Calculated properties

crystal & symmetry & theory & result \\
\hline
Cs2MnP2Se6 & P21/c & r2SCAN+rVV10 & nearest neighbours (P–Se) 2.17 Å; nearest neighbours (Mn–Se) 2.72 Å; nearest neighbours (Cs–Se) 3.68 Å \\
Ca2MgSn & Fm-3m & r2SCAN meta-GGA & nearest neighbours (Ca–Mg) 3.33 Å; nearest neighbours (Ca–Sn) 3.33 Å \\
gamma-PdCl2 & - & r2SCAN+rVV10 & nearest neighbours (Pd–Cl) 2.31 Å \\
K2ZrBr2Cl4 & C2/m & r2SCAN+rVV10 & nearest neighbours (Zr–Cl) 2.47 Å; nearest neighbours (Zr–Br) 2.63 Å; nearest neighbours (K–Cl) 3.25 Å \\
Cs4Sn2Te7 & C2/c & r2SCAN+rVV10 & nearest neighbours (Sn–Te) 2.70 Å; nearest neighbours (Te–Te) 2.74 Å; nearest neighbours (Cs–Te) 3.80 Å \\
Y2Au3Si2 & C2/m & r2SCAN meta-GGA & nearest neighbours (Au–Si) 2.56 Å; nearest neighbours (Y–Si) 2.93 Å \\
ScGeO & P4/nmm & r2SCAN meta-GGA & nearest neighbours (Sc–O) 2.09 Å; nearest neighbours (Ge–Ge) 2.62 Å \\
NiPdIn4 & I4/mcm & r2SCAN meta-GGA & nearest neighbours (Ni–In) 2.71 Å; nearest neighbours (Pd–In) 2.81 Å \\
Ni3Pt4Zn & I4/mmm & r2SCAN meta-GGA & nearest neighbours (Ni–Pt) 2.61 Å; nearest neighbours (Pt–Zn) 2.65 Å \\
Rb4NaCu3F12 & I4/mmm & r2SCAN meta-GGA & nearest neighbours (Cu–F) 1.86 Å; nearest neighbours (Na–F) 2.19 Å; nearest neighbours (Rb–F) 2.91 Å \\
Cr2RhIr & Pmmm & r2SCAN meta-GGA & nearest neighbours (Cr–Ir) 2.66 Å; nearest neighbours (Cr–Rh) 2.67 Å \\
ErCrO4(OH) & P2_1/c & r2SCAN meta-GGA & nearest neighbours (O–H) 0.97 Å; nearest neighbours (Cr–O) 1.62 Å; nearest neighbours (Er–O) 2.23 Å \\
Rb4MgCd3Cl12 & Im-3m & r2SCAN+rVV10 & nearest neighbours (Mg–Cl) 2.50 Å; nearest neighbours (Cd–Cl) 2.56 Å; nearest neighbours (Rb–Cl) 3.63 Å \\
Sn2Te5 & C2/m & r2SCAN+rVV10 & nearest neighbours (Sn–Te) 2.84 Å; nearest neighbours (Te–Te) 2.88 Å \\
Nb2S & P4/nmm & r2SCAN+rVV10 & nearest neighbours (Nb–S) 2.53 Å \\
C2H5CdN3O5S & P-1 & r2SCAN+rVV10 & nearest neighbours (O–H) 0.98 Å; nearest neighbours (N–H) 1.05 Å; nearest neighbours (C–H) 1.08 Å; nearest neighbours (C–N) 1.32 Å; nearest neighbours (O–S) 1.47 Å; nearest neighbours (Cd–N) 2.27 Å \\